When Bi3Al5O12 [#230] is calculated with r²SCAN, the high-frequency relative permittivity used in polaron modelling is 4.54, the total (electronic + ionic) dielectric constant used for polaron modeling is 35.1 and the mean longitudinal optical phonon energy ħω_LO is 57 meV.